Computed values

compound, symmetry, theory, result
Pt2In3, "P-3m1, #164", r²SCAN, rms displacement along one axis at 298 K (Pt) 0.090 Å; rms displacement along one axis at 298 K (In) 0.089 Å
Ca4Mn2O7, "Cmce, #64", r²SCAN+U, rms displacement along one axis at 298 K (Ca) 0.088 Å; rms displacement along one axis at 298 K (Mn) 0.063 Å; rms displacement along one axis at 298 K (O) 0.091 Å
ZnHfN2, "P3m1, #156", r²SCAN, rms displacement along one axis at 298 K (Zn) 0.083 Å; rms displacement along one axis at 298 K (Hf) 0.060 Å; rms displacement along one axis at 298 K (N) 0.064 Å
Co8RhS8, "Fm-3m, #225", r²SCAN, rms displacement along one axis at 298 K (Co) 0.066 Å; rms displacement along one axis at 298 K (Rh) 0.061 Å; rms displacement along one axis at 298 K (S) 0.067 Å
AgPdCrO4, "Imma, #74", r²SCAN+U, rms displacement along one axis at 298 K (Ag) 0.100 Å; rms displacement along one axis at 298 K (Pd) 0.063 Å; rms displacement along one axis at 298 K (Cr) 0.068 Å; rms displacement along one axis at 298 K (O) 0.078 Å
Nd3BeCrS7, P63, r²SCAN, rms displacement along one axis at 298 K (Nd) 0.090 Å; rms displacement along one axis at 298 K (Be) 0.099 Å; rms displacement along one axis at 298 K (Cr) 0.077 Å; rms displacement along one axis at 298 K (S) 0.089 Å
Ca3Ge(SO4)2(OH)6·3H2O, "P6_3/mmc, #194", r²SCAN, rms displacement along one axis at 298 K (Ca) 0.092 Å; rms displacement along one axis at 298 K (Ge) 0.075 Å; rms displacement along one axis at 298 K (H) 0.170 Å; rms displacement along one axis at 298 K (S) 0.084 Å; rms displacement along one axis at 298 K (O) 0.115 Å
Ag6ZnF8, "R-3, #148", r²SCAN, rms displacement along one axis at 298 K (Ag) 0.142 Å; rms displacement along one axis at 298 K (Zn) 0.106 Å; rms displacement along one axis at 298 K (F) 0.146 Å
Ba2ZnSe2F2, "P-4m2, #115", r²SCAN, rms displacement along one axis at 298 K (Ba) 0.097 Å; rms displacement along one axis at 298 K (Zn) 0.108 Å; rms displacement along one axis at 298 K (Se) 0.101 Å; rms displacement along one axis at 298 K (F) 0.111 Å
Ba3Fe2SnO9, "P-3m1, #164", r²SCAN+U, rms displacement along one axis at 298 K (Ba) 0.070 Å; rms displacement along one axis at 298 K (Fe) 0.064 Å; rms displacement along one axis at 298 K (Sn) 0.055 Å; rms displacement along one axis at 298 K (O) 0.099 Å
LiSrBi, Pnma, r²SCAN+rVV10, rms displacement along one axis at 298 K (Li) 0.147 Å; rms displacement along one axis at 298 K (Sr) 0.111 Å; rms displacement along one axis at 298 K (Bi) 0.100 Å
V2O3(OH)2, "C2/m, #12", r²SCAN+U+rVV10, rms displacement along one axis at 298 K (V) 0.089 Å; rms displacement along one axis at 298 K (O) 0.093 Å; rms displacement along one axis at 298 K (H) 0.147 Å
Na2PtS2, "Cmc2_1, #36", r²SCAN, rms displacement along one axis at 298 K (Na) 0.142 Å; rms displacement along one axis at 298 K (Pt) 0.087 Å; rms displacement along one axis at 298 K (S) 0.102 Å
Zn2SnTe4, "P-42m, #111", r²SCAN+rVV10, rms displacement along one axis at 298 K (Zn) 0.129 Å; rms displacement along one axis at 298 K (Sn) 0.111 Å; rms displacement along one axis at 298 K (Te) 0.116 Å
CaTm2S4, Pnma, r²SCAN, rms displacement along one axis at 298 K (Ca) 0.097 Å; rms displacement along one axis at 298 K (Tm) 0.083 Å; rms displacement along one axis at 298 K (S) 0.086 Å
Ca2HfO4, "Pbam, #55", r²SCAN, rms displacement along one axis at 298 K (Ca) 0.073 Å; rms displacement along one axis at 298 K (Hf) 0.060 Å; rms displacement along one axis at 298 K (O) 0.074 Å
SrAu2O4, "I4_1/a, #88", r²SCAN, rms displacement along one axis at 298 K (Sr) 0.083 Å; rms displacement along one axis at 298 K (Au) 0.066 Å; rms displacement along one axis at 298 K (O) 0.084 Å
NiSbSe, "P2_13, #198", r²SCAN, rms displacement along one axis at 298 K (Ni) 0.079 Å; rms displacement along one axis at 298 K (Sb) 0.078 Å; rms displacement along one axis at 298 K (Se) 0.078 Å
CaMg2Bi2, "P-3m1, #164", r²SCAN+rVV10, rms displacement along one axis at 298 K (Ca) 0.119 Å; rms displacement along one axis at 298 K (Mg) 0.117 Å; rms displacement along one axis at 298 K (Bi) 0.102 Å
TiVO3, "R3c, #161", r²SCAN+U, rms displacement along one axis at 298 K (Ti) 0.062 Å; rms displacement along one axis at 298 K (V) 0.061 Å; rms displacement along one axis at 298 K (O) 0.071 Å
CdIn2SiAs4, I-42m, r²SCAN+rVV10, rms displacement along one axis at 298 K (Cd) 0.126 Å; rms displacement along one axis at 298 K (In) 0.110 Å; rms displacement along one axis at 298 K (Si) 0.092 Å; rms displacement along one axis at 298 K (As) 0.100 Å